| formula | space group | functional | density of states within about 0.4 eV of the Fermi level [states/eV per atom] |
|---|---|---|---|
| cubic Ti2MoRh | Pm-3m | LDA | 0.773 |
| A15 Nb3Si | Pm-3n | PBEsol | 1.065 |